Ni₄Pt in R3̄m; PBE; cell volume (hexagonal axes, 15 atoms) 182.4 Å³
NiAs-type MgSe; B1WC; cell volume (4 atoms) 80.38 Å³
NiPdSi₂ in P2₁/m; PBE; cell volume V 109.5 Å³; number of formula units Z 2
Ba₂CaO₆Se in Fm3̄m; r²SCAN; conventional cell volume (40 atoms) 552.0 Å³; volume per atom 13.80 Å³
As₄C₆Zr₉ in C2/m; r²SCAN; unit cell volume 1842 Å³; number of atoms in the cell 114
delafossite AgInO₂; r²SCANh; cell volume V (hexagonal axes, 12 atoms) 175.7 Å³
Pb₄SSe₂Sn₄Te₅ in C2/m; HSE06; unit cell volume 994.1 Å³; number of formula units Z 2; volume per atom 31.07 Å³
Al₂AsP in P4̄m2; MS1; conventional cell volume 87.61 Å³; number of formula units Z 1
AlInN₁₀Sc₈ in P4/m; PBEsol; unit cell volume (20 atoms) 222.0 Å³; volume per atom 11.10 Å³
Mo₃Pd₂Rh₃ in Immm; r²SCAN; cell volume 233.0 Å³; number of atoms in the cell 16
MoNi₂ in P6/mmm; LDA; cell volume V (Z = 1) 34.80 Å³
Ru2RhPt in Pmma; r²SCAN; unit cell volume (8 atoms) 111.9 Å³; volume per atom 13.99 Å³